CsLi₂TlBr₆ in P1 was studied in r2SCAN+rVV10, where its CBM effective mass equals 0.76 m0. NaScCrCl₆ in C2/c was studied in r2SCAN+U+rVV10, where its CBM effective mass equals 40.00 m0. Within r²SCAN, Ca₃BBiO₃ in P6₃/mmc is found to have a CBM effective mass of 0.69 m0. K₂Li₂HfTe₄ in C2/m was studied in PBEsol (remark: doubtful), where its CBM effective mass equals 0.25 m0. Within r²SCAN, CsK₄GaO₄ in Pbca is found to have a CBM effective mass of 0.43 m0. CsBiSTe in R3m was studied in PBEsol, where its CBM effective mass equals 0.16 m0. Ba2CaMoO6 in Fm-3m was studied in r²SCAN, where its CBM effective mass equals 0.96 m0. Within r2SCAN+rVV10, Cd₃HgS₃Te in R3m is found to have a CBM effective mass of 0.09 m0.